We ran anisotropic Eliashberg theory in PBEsol on Be1 Mn3 Si4 (space group P4/mmm, no. 123) and found that its superconducting transition temperature from anisotropic Eliashberg theory is 0.7 K.